First-principles data

According to DFT (r2SCAN), BaBOF3 (space group P21/c) has a S_vib(50 K) of 13.2 J/(mol K), a S_vib(100 K) of 41.4 J/(mol K), a S_vib(200 K) of 91.2 J/(mol K), a S_vib(298 K) of 130.8 J/(mol K), a S_vib(600 K) of 215.4 J/(mol K) and a S_vib(1000 K) of 286.2 J/(mol K).
According to DFT (r2SCAN), GaAlTeO6 (space group P42nm, No. 102) has a S_vib(50 K) of 3.6 J/(mol K), a S_vib(100 K) of 19.8 J/(mol K), a S_vib(200 K) of 72.0 J/(mol K), a S_vib(298 K) of 125.1 J/(mol K), a S_vib(600 K) of 251.1 J/(mol K) and a S_vib(1000 K) of 358.2 J/(mol K).
According to r2SCAN+rVV10, KVH2Cl8 (space group P-1, No. 2) has a S_vib(50 K) of 74 J/(mol K), a S_vib(100 K) of 170 J/(mol K), a S_vib(200 K) of 313 J/(mol K), a S_vib(298 K) of 413 J/(mol K), a S_vib(600 K) of 601 J/(mol K) and a S_vib(1000 K) of 745 J/(mol K).
According to DFT (r2SCAN), PrB3O6 (space group C2/c) has a S_vib(50 K) of 7 J/(mol K), a S_vib(100 K) of 31 J/(mol K), a S_vib(200 K) of 85 J/(mol K), a S_vib(298 K) of 134 J/(mol K), a S_vib(600 K) of 256 J/(mol K) and a S_vib(1000 K) of 367 J/(mol K).
According to r2SCAN+rVV10, Er6CoBr10 (space group P-1, No. 2) has a S_vib(50 K) of 131 J/(mol K), a S_vib(100 K) of 323 J/(mol K), a S_vib(200 K) of 580 J/(mol K), a S_vib(298 K) of 741 J/(mol K), a S_vib(600 K) of 1034 J/(mol K) and a S_vib(1000 K) of 1250 J/(mol K).
At the DFT (r2SCAN) level, α-PbAlO(BO3) shows a S_vib(50 K) of 10.5 J/(mol K), a S_vib(100 K) of 31.5 J/(mol K), a S_vib(200 K) of 75.6 J/(mol K), a S_vib(298 K) of 115.5 J/(mol K), a S_vib(600 K) of 208.6 J/(mol K) and a S_vib(1000 K) of 289.8 J/(mol K).
At the r2SCAN+U level, ErCu3Fe4O12 (space group Im-3) shows a S_vib(50 K) of 24 J/(mol K), a S_vib(100 K) of 86 J/(mol K), a S_vib(200 K) of 236 J/(mol K), a S_vib(298 K) of 372 J/(mol K), a S_vib(600 K) of 670 J/(mol K) and a S_vib(1000 K) of 914 J/(mol K).
According to DFT (r2SCAN), α-zinc pyrovanadate (Zn2V2O7) has a S_vib(50 K) of 20 J/(mol K), a S_vib(100 K) of 65 J/(mol K), a S_vib(200 K) of 155 J/(mol K), a S_vib(298 K) of 229 J/(mol K), a S_vib(600 K) of 389 J/(mol K) and a S_vib(1000 K) of 521 J/(mol K).